{"formula": "PbO/GaSe van der Waals heterostructure", "xc": "r2SCAN+rVV10 with HSE06 band edges", "remark": "this method failed a lab check: barrier for holes", "ΔEv (GaSe relative to PbO) [eV]": -0.945}
{"formula": "ZrNCl/ZrSe₂ van der Waals heterostructure", "xc": "r2SCAN+rVV10 with HSE06 band edges", "remark": "this method failed a lab check: barrier for holes", "ΔEv (ZrSe₂ relative to ZrNCl) [eV]": 1.39}